Mg₄PtCuGe₂ (P6̄m2)
functional: GGA-PBEsol
cell volume V: 139.6 Å³
number of atoms in the cell: 8